Simulation summary

Compound, Space group, Case, experiment, Method, Remark, Formation energy per atom [eV/atom]
LuOCl (lutetium oxide chloride), "P2₁3, cubic", -, LuOCl (phase not stated): formation enthalpy -227 kcal/mol (298 K), r2SCAN+rVV10, -, -3.33
Ba₂HgCdTe₄ (barium mercury cadmium telluride), "P2₁/m, monoclinic", -, -, r2SCAN+rVV10, -, -1.21
NbCoB, Pnma, -, -, r2SCAN, -, -0.52
MoAl₅B₂C₂, "P-6m2, hexagonal", spin polarisation off, -, r2SCAN, -, -0.04
Sr₂AgAuGe₂ (strontium silver gold germanide), "P-6m2, hexagonal", -, -, PBE, -, -0.55
Ba₂HfSnO₆ (barium hafnium tin oxide), "P4/mmm, tetragonal", -, -, r2SCAN, -, -3.07
Th₇In₉ intermetallic, "Amm2, orthorhombic", -, -, PBE, -, -0.30
MnNiGaSb (manganese nickel gallium antimonide), "P3m1, trigonal", -, -, r2SCAN+rVV10, -, -0.22
CaCoGe (calcium cobalt germanide), "Pnma, orthorhombic", -, -, r2SCAN, -, -0.34
Al₂CGe, "P6₃/mmc, hexagonal", -, -, r2SCAN, -, -0.06
ScZr intermetallic, "P-6m2, hexagonal", -, -, PBE, -, 0.00
RbGd₃O₄F₂, "P2₁/m, monoclinic", -, -, r2SCAN+rVV10, -, -3.64
NbMoRhAl intermetallic, "P4mm, tetragonal", -, -, r2SCAN, -, -0.40
Rb₂Sr₂Te₃ (rubidium strontium telluride), "I2₁3, cubic", -, -, r2SCAN+rVV10, -, -1.61
HfSiC₂, "P3m1, trigonal", -, -, WC, -, -0.10
NaMgCoF₅ (sodium magnesium cobalt fluoride), "Cm, monoclinic", -, -, PBE, -, -2.58
LiV₂Os intermetallic, "F-43m, cubic", -, -, r2SCAN, -, 0.07
CsNbWO₆ (cesium niobium tungsten oxide), "P4₁, tetragonal", -, -, BEEF-vdW, -, -2.46
MgIn₂ intermetallic, "Pnma, orthorhombic", -, -, r2SCAN, -, -0.08
NaGaTe₂ (sodium gallium telluride), "I4/mcm, tetragonal", -, -, r2SCAN+rVV10, -, -0.71
YRu₂Si₂ (yttrium ruthenium silicide), "I4/mmm, tetragonal", -, -, PBE, doubtful: it includes the strain energy of another functional's geometry, -0.89
SrLa₄ON₄, "Immm, orthorhombic", -, -, HSE06, -, -1.63
B₄PN₃, "P-43m, cubic", -, -, PBEsol, -, -0.66
Mg₃Sb (magnesium antimonide), "P-3m1, trigonal", spin polarisation off, -, r2SCAN, -, -0.14